First-principles data

GFN1-xTB (tight binding) predicts that GaAl2As3 (space group Immm) has a lowest optical phonon at the zone centre (negative if imaginary) of 90.69 cm⁻¹.
HSE06 gives Y4AsBiSb2 (space group Cmmm) (-3.6% biaxial strain in the (001) plane) a lowest optical phonon at the zone centre (negative if imaginary) of 63.94 cm⁻¹.